* CsRbCaH4 (I4mm), +1.5% shear strain between [100] and [001]: DFT-PBEsol lowest optical phonon at the zone centre (negative if imaginary) 53.89 cm⁻¹, mean electronic relative permittivity 3.269, long-wavelength refractive index (mean over directions) 1.808
* 4H-SiC (P63mc), B on C's site next to interstitial C: DFT-HSE06 (remark: B_C–C_i(+3) has rearranged away from the named sites; shallow levels aren't counted) highest stable charge 3 e